Calculated properties

With BEEF-vdW, we obtain for PtNi₂Ge₃ in No. 123 a ΔH_f of -0.05 eV per atom. Calculations on SrCoSn₂ in No. 63 with r²SCAN yield a ΔH_f of -0.30 eV per atom. Calculations on Ti₂GeSi₃ in No. 20 with r²SCAN yield a ΔH_f of -0.47 eV per atom. Calculations on NbNi₂B₂ in No. 139 with r²SCAN yield a ΔH_f of -0.55 eV per atom. With r²SCAN, we obtain for sodium yttrium oxide (NaYO₂) in No. 15 a ΔH_f of -3.07 eV per atom. With r2SCAN+rVV10, we obtain for C₁₃H₅ClO₉Ru₃ in No. 2 a ΔH_f of -0.48 eV per atom. Calculations on BeZnS₂ in No. 26 with SG4 yield a ΔH_f of -0.86 eV per atom. Calculations on Li₄FePo₃O₁₂ in No. 3 with r²SCAN yield a ΔH_f of -1.29 eV per atom. Calculations on Fe₅GaAl₄ in No. 123 with r²SCAN yield a ΔH_f of -0.22 eV per atom. Calculations on C₈H₆Te₂ in No. 14 with HSE06+D3(BJ) yield a ΔH_f of 0.23 eV per atom. Calculations on Na₆MoAs₄ in No. 186 with r2SCAN+rVV10 yield a ΔH_f of -0.52 eV per atom. Calculations on GaAl4P2As3 in R3m with PBEsol+D3 (remark: doubtful: it includes the strain energy of another functional's geometry) yield a ΔH_f of -0.46 eV per atom. With r2SCAN+rVV10, we obtain for Ac3BiTe3 in R3c a ΔH_f of -1.77 eV per atom. Calculations on Gd₃PuB₂₄ in No. 123 with r²SCAN yield a ΔH_f of -0.50 eV per atom. Calculations on YNbSi in No. 129 with GGA-PBEsol yield a ΔH_f of -0.69 eV per atom. Calculations on RbCaAlS₃ in No. 63 with r2SCAN+rVV10 yield a ΔH_f of -1.78 eV per atom. Calculations on Ca₂Zn₃Sn in No. 69 with r²SCAN yield a ΔH_f of -0.43 eV per atom. Calculations on zirconium silicon selenide (ZrSiSe) in No. 129 with r²SCAN yield a ΔH_f of -1.21 eV per atom. Calculations on RbTlSe in No. 160 with HSE yield a ΔH_f of -0.79 eV per atom. With r²SCAN, we obtain for Na₃NpHf₂N₆ in No. 12 a ΔH_f of -1.22 eV per atom. Calculations on HfNb2Ge2 in P4/mbm with r²SCAN yield a ΔH_f of -0.62 eV per atom. Calculations on Cs7Pt4AuBr8Cl16 in Cmm2 with HSEsol yield a ΔH_f of -1.20 eV per atom. Calculations on Ni₂Cu₃Ga in No. 63 with r²SCAN yield a ΔH_f of -0.10 eV per atom. With r²SCAN, we obtain for Sr₂FeH₆ in No. 225 a ΔH_f of -0.58 eV per atom. Calculations on Cs₃PbLa₄Ta₅O₂₁ in No. 1 with r²SCAN yield a ΔH_f of -3.09 eV per atom. Calculations on Gd₂Ni₂Si₅Ge in No. 38 with GGA-PBEsol yield a ΔH_f of -0.71 eV per atom. Calculations on lanthanum magnesium titanate (La₂MgTiO₆) in No. 14 with vdW-DF3-opt2 yield a ΔH_f of -3.51 eV per atom. Calculations on Ho5Pt2Bi in I4/mcm with r2SCAN+rVV10 yield a ΔH_f of -1.06 eV per atom. Calculations on delafossite palladium cobalt oxide in No. 166 with LAK yield a ΔH_f of -1.18 eV per atom. With r²SCAN, we obtain for La₂Ir₃CuP₄ in No. 115 a ΔH_f of -1.06 eV per atom. Calculations on YRuVO6 in Pna21 with r²SCAN yield a ΔH_f of -2.47 eV per atom. With r²SCAN, we obtain for Rb₂CdPu₃O₁₂ in No. 1 a ΔH_f of -2.30 eV per atom.